According to HSE06, Pb2CdS2Se (Immm) has a cell volume of 303.5 Å³ and a number of atoms in the cell of 12.

According to PBEsol, CsRb3Au2HCl (Pm) has a cell volume (8 atoms) of 294.8 Å³ and a volume per atom of 36.85 Å³.